DFT results

Crystal	lab value	Functional	Cohesive energy by the RPA [eV per atom]
alpha-ferric oxide	cohesive energy = 4.97 eV per atom	the RPA on formation and cohesion (on r2SCAN's orbitals)	4.87